First-principles data

r2SCAN run on BaCuV2O7 (Pnma), at 600 K finished: lattice thermal conductivity within one 100 nm grain (a) = 0.87 W/(m K), lattice thermal conductivity within one 100 nm grain (b) = 2.0 W/(m K), lattice thermal conductivity within one 100 nm grain (c) = 1.6 W/(m K)
r2SCAN run on KAsSn2O6 (Amm2), at 6 GPa finished: hole mass (harmonic mean over directions) = 1.620 m_e
r2SCAN+rVV10 run on Pb (111) [Fm-3m]/HgCdTe2 (112) [P-4m2] [zincblende (110)] finished: shortest distance across = 2.91 Å, interface dipole = -0.966 eV
rVV10 run on SnGe11 (R3), neutral Ge-on-Sn antisite, 48-atom cell finished: density of states within about 0.4 eV of the Fermi level = 0.079 states/eV per atom
r2SCAN run on LiRhZnSn (F-43m) finished: bulk modulus = 115 GPa
r2SCAN+rVV10 run on Na2PaBr6 (P-31c) finished: energy above hull = 0.0 meV/atom, cohesive energy = 3.75 eV/atom, density = 4.35 g/cm³, formation energy with spin-orbit coupling = -1.744 eV/atom
PBEsol run on Hg3Zn3S2Se4 (P3m1), Sb dopant on a Zn site (site 2 of 3), 1 in 12 finished: calculated gap between filled and empty levels = 0.000 eV
r2SCAN+rVV10 run on ZrMoCo2Si2 (Pmn21) finished: density = 7.52 g/cm³, energy above competing phases = 14 meV/atom, cohesive energy = 5.90 eV/atom, states at Fermi level = 0.41 per eV per atom
vdW-DF2 run on CsRb3Zn2Sn2 (Pm), Ga substituting for Zn, 1 in 8 (remark: doubtful: it includes the strain energy of another functional's geometry) finished: substitution energy = 0.5 eV
PBEsol run on ZrHf2Mo (P4/mmm) finished: bulk modulus = 122 GPa
PBEsol+DMFT at 600 K, paramagnetic run on chromium(II) sulfide (CrS) (P42/mmc), double counting: following, kelvin: 600 finished: paramagnet's gap by DMFT = 1.3 eV, paramagnet's largest lasting local moment along one axis by DMFT = 4.00 μB, largest instantaneous local moment along one axis by DMFT = 4.10 μB
r2SCAN+rVV10 run on arsenic nitride (AsN) (Cm) finished: gap slope with pressure = -53.6 meV/GPa, calculated gap slope with log volume = 0.47 eV, calculated least direct gap slope with log volume = 0.14 eV, hydrostatic bulk modulus = 8.8 GPa
r2SCAN+rVV10 run on Ba3In2Te6 (C2/c) finished: field gradient Vzz (In) = 7.75 ×10²¹ V/m², field gradient's asymmetry (In) = 0.85, quadrupole coupling size (In) = 145 MHz, highest NQR line (In) = 22.6 MHz
r2SCAN run on Sr4PtAg3 (Pmm2) finished: energy of formation = -0.4 eV/atom
derived from AMSET without the carriers' screening of phonons (r2SCAN's bands fitted to HSE06's, with spin-orbit coupling), and from the phonons' Boltzmann equation (r2SCAN) run on MgZn2S3 (Cmc21) finished: peak figure of merit with electrons at 600 K for the lattice scaled from 300 K = 0.0264
r2SCAN shifted to the HSE06 gap run on RbAuC2 (P4/mmm) finished: calculated onset above band gap = 0.12 eV, onset of direct absorption at 10 per μm = 3.20 eV, direct absorption at 589 nm = 0.00 per μm, efficiency of an ideal solar cell 0.5 μm thick by direct absorption = 3.4 %
r2SCAN run on Zr0.75V0.25O2 (P21/c), random alloy finished: volume = 11 Å³/atom
PET-OMAD-S (machine-learned potential) run on LaPt3Ga4 (P4/mmm) finished: volume = 19 Å³/atom
r2SCAN+U+rVV10 run on Cs6Fe2O5 (C2/m) finished: energy of formation = -1.5 eV/atom
HSE06 run on NpOCl (R-3m) finished: calculated band gap = 2.3 eV
HSE06 run on ZnInGaSe4 (I-4), temperature: 300 finished: lattice thermal conductivity along c at 300 K by the Boltzmann equation in HSE06 = 7.00 W/(m K)
r2SCAN run on lithium pertechnetate (LiTcO4) (P-1) finished: volume = 14 Å³/atom
r2SCAN with HSE06 band edges run on YAg on β-Ga2O3(001) (remark: this method failed its lab check) finished: electron barrier = -0.14 eV, hole barrier = 4.32 eV
r2SCAN run on Ni2GaSe2S (Cc), at 300 K finished: lattice thermal conductivity within one 100 nm grain (a) = 3.4 W/(m K), lattice thermal conductivity within one 100 nm grain (b) = 2.7 W/(m K), lattice thermal conductivity within one 100 nm grain (c) = 3.1 W/(m K)
r2SCAN with HSE06 band edges run on Cd2SnSiP4 (I-4), Al dopant on a Si site, in the growth that favours it most finished: formation energy with Fermi level in mid gap = 0.20 eV
r2SCAN run on Sr3V2S8 (R-3m) finished: calculated least direct gap = 1.44 eV
r2SCAN run on AgBiSn2S4 (P2/m) finished: wavelength (dip in reflectance) = 410 nm, reflectance (dip in reflectance) = 45 %
r2SCAN with spin–orbit coupling run on rock-salt erbium antimonide (remark: The undoped crystal's own electrons and holes change the coefficient by 10 μV/K or more up to 10²¹ per cm³ at 300 K, up to 10²¹ at 600 K and up to 10²¹ at 900 K, and the second set's often at heavier doping and lower temperature too. Those values, of which some even have their sign reversed, hang on the overlap, and on giving electrons and holes the same relaxation time. r2SCAN can close a real gap. In the DFT code and without spin-orbit coupling, HSE06 gives these bands no gap) finished: undoped Seebeck coefficient with scattering by density of states (300 K) = -4 μV/K, undoped Seebeck coefficient with scattering by density of states (600 K) = -6 μV/K, undoped Seebeck coefficient with scattering by density of states (900 K) = -8 μV/K
r2SCAN+rVV10 with HSE06 band edges run on KLaO2 (10-14) [R-3m] on a La2O3 (01-11) [P-3m1] substrate finished: valence offset (film less substrate) = 0.14 eV, conduction offset (film less substrate) = 0.00 eV
r2SCAN run on CaCu9Sn2 (P4/mbm) finished: states at the Fermi level = 0.32 per eV per atom
r2SCAN run on Mn3Al2Si3O12(110) surface (Ia-3d) finished: surface energy = 1.9 J/m2
r2SCAN run on V4AuInC2 (P-6m2) finished: electrons per atom (filled shells, In 5p) = 2.3, band centre from the Fermi level (filled shells, In 5p) = -3.79 eV, electrons per atom (filled shells, C 2p) = 3.3, band centre from the Fermi level (filled shells, C 2p) = -4.60 eV